Formula & Symmetry & Functional & Result \\
\hline
Ba2PuNbO6 & C2/m & r2SCAN+U & Bader partial charge averaged over Ba sites 1.58 e; Bader partial charge averaged over Pu sites 2.08 e; Bader partial charge averaged over Nb sites 2.84 e; Bader partial charge averaged over O sites -1.35 e \\
V$_{6}$C$_{5}$ (0001) deposited on HfTe$_{2}$ (0001) & - & r2SCAN+rVV10 & work of interfacial separation 0.700 J/m2; shortest nearest-neighbour distance across the interface 2.08 Å; contact potential difference 0.529 eV \\